First-principles data

[r²SCAN] amorphous As31Si11Se31S27 (remark: a learned potential made the glass): ε_s = 7.980
[r2SCAN with HSE06 band edges] CuCdGaS₃ (Cm), Cu antisite on the Cd site (Cu_Cd), in the growth that favours it most: formation energy (charge 0, Fermi level at VBM) = 0.02 eV, formation energy (charge -1, Fermi level at VBM) = 0.65 eV